With GGA-PBEsol, we obtain for Ti2TaMo3 (No. 35) a unit-cell volume (12 atoms) of 190.1 Å³.
Calculations on Cs2H4AsP (No. 44) with r²SCAN-L yield a unit cell volume (Z = 2) of 362.7 Å³.
Calculations on FrTlSnBr6 (No. 216) with HSEsol yield a cell volume (36 atoms) of 1216 Å³ and a volume per atom of 33.79 Å³.
With r²SCAN, we obtain for Cs3Na2Ti8O18 (Pm) a volume of the unit cell of 447.6 Å³ and a number of atoms in the cell of 31.
With GGA-PBE, we obtain for rock-salt barium monotelluride (No. 225) a unit cell volume (Z = 4) of 352.5 Å³.
With GGA-PBEsol, we obtain for YRh2Sn (No. 139) a cell volume of 140.8 Å³, a number of formula units Z of 2 and a volume per atom of 17.60 Å³.
With PBE+D3(BJ), we obtain for CdHgS2 (P-4m2) a volume of the conventional unit cell of 102.9 Å³, a number of formula units Z of 1 and a volume per atom of 25.74 Å³.
Calculations on BaSrGe (No. 62) with r²SCAN yield a unit cell volume of 437.8 Å³ and a number of formula units Z of 4.
With HSE, we obtain for BiNbReO6 (R3) a volume of the conventional unit cell (hexagonal axes) of 376.9 Å³ and a number of atoms in the cell of 27.
With GGA-PBEsol, we obtain for PdPtSn8 (No. 21) a unit-cell volume (20 atoms) of 470.3 Å³.
With r²SCAN+rVV10, we obtain for Cd2(PO4)(OH) (No. 11) a volume of the unit cell of 216.9 Å³ and a number of formula units Z of 2.
With HSE, we obtain for PtIn (No. 221) a volume of the unit cell (Z = 1) of 35.30 Å³.
Calculations on B3 calcium monotelluride with r²SCAN yield a conventional cell volume (8 atoms) of 354.6 Å³.
Calculations on Cr2Al4O9 (No. 55) with PBE+U yield a cell volume of 330.3 Å³, a number of formula units Z of 2 and a volume per atom of 11.01 Å³.
With PET-OMat-S (machine-learned potential), we obtain for CdSiAs2 (R3m) a cell volume (hexagonal axes, Z = 3) of 309.1 Å³.
With r²SCAN, we obtain for Sc2Pt3Si2 (No. 55) a cell volume V of 224.4 Å³ and a number of atoms in the cell of 14.
With GGA-PBE, we obtain for Ta2NbGe6 (No. 21) a conventional cell volume of 294.9 Å³ and a number of formula units Z of 2.
Calculations on La3Ni4Ga7 (No. 12) with r²SCAN+rVV10 yield a cell volume (Z = 2) of 499.5 Å³.
Calculations on Ga2SiN3 (No. 157) with r²SCAN yield a unit cell volume (Z = 2) of 133.6 Å³.
With GGA-PBEsol, we obtain for Si2Se3O (No. 5) a volume of the conventional unit cell (12 atoms) of 278.0 Å³ and a volume per atom of 23.16 Å³.
Calculations on Ba2YAg5S6 (C2/m) with r²SCAN+rVV10 yield a cell volume V (Z = 2) of 639.2 Å³.
Calculations on Na3SeS2 (No. 189) with HSE yield a cell volume (12 atoms) of 287.4 Å³.
With r²SCAN+rVV10, we obtain for WO(SO4)2 (No. 14) a conventional cell volume (Z = 4) of 654.7 Å³ and a volume per atom of 13.64 Å³.
With r²SCAN+rVV10, we obtain for KMgBr3 (Cmcm) a unit-cell volume of 550.4 Å³ and a number of formula units Z of 4.
Calculations on W8NbMo (No. 2) with HSE yield a unit cell volume of 159.4 Å³, a number of atoms in the cell of 10 and a volume per atom of 15.94 Å³.
Calculations on Mo2TaSi3 (No. 38) with HSE yield a unit cell volume (Z = 2) of 174.5 Å³.
With r²SCAN, we obtain for Hf2Mo2CN2 (Imm2) a volume of the unit cell (Z = 2) of 171.5 Å³ and a volume per atom of 12.25 Å³.
Calculations on CaMg2Cu (P4/nmm) with r²SCAN yield a cell volume of 186.4 Å³ and a number of atoms in the cell of 8.
Calculations on Co2Hf3Si4 (C2/m) with PET-OMat-S (machine-learned potential) yield a unit cell volume of 271.0 Å³ and a number of formula units Z of 2.
With TM, we obtain for NbCoPtSi2 (No. 119) a volume of the conventional unit cell (Z = 2) of 138.2 Å³.
Calculations on MgHg2Zn2Se5 (No. 119) with HSE yield a volume of the conventional unit cell (20 atoms) of 524.5 Å³ and a volume per atom of 26.23 Å³.
With PET-OMat-S (machine-learned potential), we obtain for B2 CaHg a volume of the conventional unit cell of 54.94 Å³ and a number of formula units Z of 1.